Computed values

monoclinic Ag₂CdSiSe₃Te [#8]
functional: DFT-PBEsol
calculated band gap: 0.2 eV

tetragonal Sr₂Cu₂TeSF₂ [#99]
functional: DFT-r2SCAN
highest polar longitudinal frequency: 377 cm-1